Formula; Symmetry; Method; B0 [GPa]
BaSrScSbO6; No. 216; MACE-MPA-0 (machine-learned potential); 140